Simulation summary

compound  space group  theory  hole density of states mass [m_e]  effective density of valence states at 300 K [per cm³]  distance to the next valence band [eV]
palladium(II) fluoride  Pbca  r2SCAN meta-GGA  4.1  2.1e+20  0.00
LiNaPbSe2  C2/m  r2SCAN+rVV10  2.6  1e+20  0.19